DFT results

When Ti2CF2 (P-3m1) is calculated with rVV10, the formation energy per atom is -2.3 eV/atom.

When Cu7Al (Fm-3m) is calculated with r²SCAN (remark: without LO-TO splitting), the highest-frequency Γ mode without LO–TO splitting is 319 cm-1.

When K2PtIn (P4/nmm) is calculated with r²SCAN, the formation energy per atom is -0.3 eV/atom.

When RbSb2Se4 (P-1) is calculated with r²SCAN+rVV10, the mean atoms-in-molecules (AIM) charge on Rb is 0.82 e, the mean atoms-in-molecules (AIM) charge on Sb is 0.96 e and the mean atoms-in-molecules (AIM) charge on Se is -0.68 e.